Simulation summary

According to r²SCAN+rVV10, Hg(NO$_3$)I (mercury(II) iodide nitrate) in Pnma has an electric field gradient V$_{zz}$ at I of -68.1 ×10²¹ V/m² and a quadrupole asymmetry parameter for iodine of 0.02.
According to r²SCAN+rVV10, K$_2$Na$_3$TlCl$_6$ in C2/m has an electric field gradient V$_{zz}$ at K of -1.27 ×10²¹ V/m², a quadrupole asymmetry parameter for potassium of 0.06, a magnitude of C$_Q$(K) of 1.85 MHz, a maximum potassium nuclear quadrupole resonance (NQR) frequency of 0.927 MHz, an electric field gradient V$_{zz}$ at Tl of -5.01 ×10²¹ V/m² and a quadrupole asymmetry parameter for thallium of 0.34.
According to DFT (r2SCAN), Ti3GaN in P4/mbm has an electric field gradient V$_{zz}$ at Ga of 4.98 ×10²¹ V/m², a quadrupole asymmetry parameter for gallium of 0.76, a magnitude of C$_Q$(Ga) of 20.6 MHz, a maximum gallium nuclear quadrupole resonance (NQR) frequency of 11.2 MHz, an electric field gradient V$_{zz}$ at N of 1.92 ×10²¹ V/m² and a quadrupole asymmetry parameter for nitrogen of 0.00.
According to DFT (r2SCAN), Zr$_2$Ti$_2$BiAs in I4mm has an electric field gradient V$_{zz}$ at Ti of -3.30 ×10²¹ V/m², a quadrupole asymmetry parameter for titanium of 0.29, a magnitude of C$_Q$(Ti) of 19.7 MHz, a maximum titanium nuclear quadrupole resonance (NQR) frequency of 4.19 MHz, an electric field gradient V$_{zz}$ at Bi of 12.9 ×10²¹ V/m² and a quadrupole asymmetry parameter for bismuth of 0.03.